Calculated properties

r²SCAN+rVV10 predicts that T2-Al2MgC2 in P-3m1 has a cell volume V of 56.50 Å³ and a number of atoms in the cell of 5. DFT (r2SCAN) predicts that CaPdP in P63/mmc has a cell volume V (6 atoms) of 119.7 Å³ and a volume per atom of 19.96 Å³. DFT (r2SCAN) gives Pu2TlS6 in Immm a cell volume V of 448.7 Å³ and a number of formula units Z of 2. PET-OMAD-S+D3(BJ) (machine-learned potential) predicts that ordered Hf0.75Zr0.25O2 in Pmm2 has a cell volume V (12 atoms) of 128.5 Å³. r²SCAN+U gives MnF3 in R-3 a cell volume V (hexagonal axes) of 320.9 Å³ and a number of atoms in the cell of 24. DFT (r2SCAN) gives Ba2ZrTiO6 in Pmm2 a cell volume V (10 atoms) of 139.9 Å³. PBE+SOC gives WMoGeSi in P3m1 a cell volume V of 62.02 Å³ and a number of atoms in the cell of 4. DFT-PBEsol gives Si5C3 in P-43m a cell volume V (Z = 1) of 100.3 Å³. DFT-PBE gives Pb2Hg3S4Se in Imm2 a cell volume V (Z = 2) of 631.0 Å³. N12 predicts that TaPd2 in I4/mmm has a cell volume V of 93.86 Å³ and a number of atoms in the cell of 6. PET-MAD-S 1.6 (machine-learned potential) predicts that CaF2 in Fm-3m has a cell volume V of 162.0 Å³ and a number of atoms in the cell of 12. DFT (r2SCAN) gives Ta2SiTe2 in R3m a cell volume V (hexagonal axes) of 372.9 Å³, a number of formula units Z of 3 and a volume per atom of 24.86 Å³. r²SCAN+rVV10 predicts that ordered In0.25Ga0.75As in P-43m has a cell volume V (8 atoms) of 190.8 Å³. DFT-PBEsol gives bcc Na a cell volume V of 72.60 Å³ and a number of atoms in the cell of 2. MACE-MPA-0 (machine-learned potential) predicts that Al4NbMg in F-43m has a cell volume V (Z = 4) of 391.1 Å³. DFT (r2SCAN) gives Ti6Ge5 in Ibam a cell volume V of 697.8 Å³ and a number of atoms in the cell of 44. DFT-PBE gives NbTaK2O6 in P4mm a cell volume V (10 atoms) of 132.3 Å³. WC gives Ir2CaSiGe in I4mm a cell volume V (10 atoms) of 171.6 Å³ and a volume per atom of 17.16 Å³. DFT-PBEsol predicts that Cu4MgP2 in P42/mnm has a cell volume V of 186.7 Å³, a number of formula units Z of 2 and a volume per atom of 13.34 Å³. DFT (r2SCAN) gives YSi2NbO8 in I-4 a cell volume V of 239.4 Å³ and a number of formula units Z of 2. PET-OMat-S (machine-learned potential) gives RuReTi2 in Fm-3m a cell volume V of 238.3 Å³, a number of atoms in the cell of 16 and a volume per atom of 14.89 Å³. PET-OMat-S (machine-learned potential) gives UFe5Si3 in P4/mmm a cell volume V (9 atoms) of 115.9 Å³. r²SCAN0 predicts that Sr8Ba7KO16 in C2/m has a cell volume V (64 atoms) of 1201 Å³. DFT (r2SCAN) predicts that Zr5B4 in Pmmm has a cell volume V of 262.6 Å³ and a number of formula units Z of 2. DFT (r2SCAN) predicts that Sc4PtSnO in Cmcm has a cell volume V (28 atoms) of 533.4 Å³. PBE+D3(BJ) gives SnSiO4 in C2 a cell volume V of 414.5 Å³, a number of formula units Z of 4 and a volume per atom of 17.27 Å³. rVV10 gives WSTe in Pm a cell volume V of 139.0 Å³, a number of atoms in the cell of 6 and a volume per atom of 23.17 Å³. GFN1-xTB (tight binding) predicts that Ge7Si5 in C2 has a cell volume V (Z = 2) of 559.8 Å³. r²SCAN+rVV10 gives SnBa3I2 in C2/m a cell volume V of 1098 Å³ and a number of atoms in the cell of 24. DFT (r2SCAN) gives Ta4Ba3O12 in Im-3m a cell volume V of 529.3 Å³, a number of formula units Z of 2 and a volume per atom of 13.93 Å³. DFT-PBEsol gives Ni2TaMg in P4/mmm a cell volume V of 58.56 Å³ and a number of atoms in the cell of 4. r²SCAN+rVV10 gives ZnHg2Cl6 in C2/c a cell volume V (36 atoms) of 949.3 Å³ and a volume per atom of 26.37 Å³.